## B11 ZrAg (P4/nmm)
PBEsol results
wavenumber of the lowest-lying optical phonon at the Brillouin zone centre (negative if imaginary): 128.7 cm^-1
αV/3 (300 K): 9.690 ppm/°C
Grüneisen constant γ at 300 K: 1.690
constant-pressure heat capacity at 300 K: 49.46 J/(mol K)
S_298.15: 75.74 J/(mol K)

## BaGaGeH (P3m1)
PBEsol results
wavenumber of the lowest-lying optical phonon at the Brillouin zone centre (negative if imaginary): 104.7 cm^-1
αV/3 (300 K): 13.42 ppm/°C
linear thermal expansion coefficient perpendicular to the c axis at 300 K: 10.76 ppm/°C
αc at 300 K: 18.74 ppm/°C
Grüneisen constant γ at 300 K: 1.206
constant-pressure heat capacity at 300 K: 78.72 J/(mol K)